orthorhombic Au4Zn8Ga (Pmm2) by r2SCAN → states at Fermi level with spin-orbit coupling 0.27 per eV per atom
BaAu6Zn12 (R-3m) by r2SCAN → states at Fermi level with spin-orbit coupling 0.27 per eV per atom